Computed values

- TiSn₇O₁₆ in Immm: r2SCAN volume of the unit cell (Z = 2) 570.2 Å³
- Cd₃HgZn₂Se₆ in Cm: r2SCAN unit cell volume (Z = 2) 644.4 Å³
- TlCrSe₂ in R3m: r²SCAN+rVV10 volume of the conventional unit cell (hexagonal axes, Z = 3) 277.3 Å³
- CdSnSbP in Cc: HSEsol unit-cell volume (16 atoms) 461.1 Å³
- ScInN₂ in Cm: MS1 cell volume 243.5 Å³, number of atoms in the cell 16
- BaPb₂Zr₃O₉ in Amm2: PBE cell volume V 454.8 Å³, number of formula units Z 2
- LiMgBeSi2B11 in Cmc21: r2SCAN conventional cell volume 593.3 Å³, number of formula units Z 4
- Cu2TiO4 in P1: r2SCAN volume of the conventional unit cell (Z = 3) 217.1 Å³, volume per atom 10.34 Å³